Simulation summary

compound	symmetry	functional	remark	result
ZrOsSi	P-62m	PBE	-	magnetic moment 0.00 μB per formula unit
Zr₃InN	Pm-3m	PBE	-	magnetic moment 0.00 μB/formula unit
ZnNiPtO₄	Imma	r2SCAN+U	-	total spin moment 0.00 μB/formula unit
Nb14IrAl6C7	P63/m	r2SCAN	-	net magnetic moment 0.00 μB/formula unit
NdCo2Ga5	Immm	r2SCAN	4f moments left out	total magnetic moment per formula unit 0.00 μB
Tl2Ba2CaCu2O8	I4/mmm	AM05	-	total spin moment 0.00 μB/formula unit
Y3BiThSe5	Cmmm	r2SCAN+rVV10	-	magnetic moment 0.00 μB/formula unit
SrCaFeGeO₆	F-43m	r2SCAN	another spin order may be lower	magnetic moment 4.0 μB/formula unit
Zn₂TeSe	I-42d	r2SCAN	-	magnetic moment 0.00 μB/formula unit
Nb₅N₄	P31m	r2SCAN+rVV10	-	total spin moment 0.00 μB per formula unit
NiCoTe₂	P-3m1	r2SCAN	-	magnetic moment per formula unit 0.00 μB
chalcopyrite cadmium tin phosphide	-	r2SCAN	-	magnetic moment 0.00 μB per formula unit
Sr₉LaNi₅O₂₀	I4	r2SCAN	the magnetic order is undecided	magnetic moment per formula unit 1.06 μB
RbSb(AsO4)2	P-3	r2SCANh	-	net moment 0.00 μB/formula unit
NiMnSnO₄	Imma	r2SCAN+U	-	total spin moment 3.00 μB per formula unit
BaWO₃F₂	P2₁/c	r2SCAN	-	total magnetic moment 0.00 μB/formula unit
Co₂NiGa	P4/mmm	SCAN	other calculations of this phase find no net moment	net moment per formula unit 3.11 μB
LuCuO₃	Cmc2₁	r2SCAN+U	-	magnetic moment 0.00 μB/formula unit
FrZnMnF₆	Imma	r2SCAN+U	-	net magnetic moment 0.00 μB per formula unit
Rb₂LiSb	P6₃/mmc	HSE06+D3	-	net moment per formula unit 0.00 μB
ReO₂(AsO₄)	P-1	r2SCAN+rVV10	-	magnetic moment 0.00 μB per formula unit
EuCu	Pnma	r2SCAN	-	net magnetic moment 7.4 μB per formula unit
Zr₂MoAl₃	P4/mmm	r2SCAN	-	net moment 0.00 μB/formula unit
AuSe₄S₂Br₂	P-1	r2SCAN+rVV10	-	total magnetic moment 0.00 μB/formula unit